{"compound": "HfNb3Sn2C2", "space_group": "P3m1, No. 156", "method": "r²SCAN", "electronic density of states at the Fermi level N(EF) [per eV per atom]": 0.51}
{"compound": "BaTa4O6", "space_group": "P4/mmm, No. 123", "method": "r²SCAN", "shear modulus [GPa]": 135, "elastic modulus [GPa]": 337, "Poisson ratio": 0.24, "calculated density [g cm⁻³]": 11.1, "bulk modulus [GPa]": 217, "universal anisotropy": 0.26}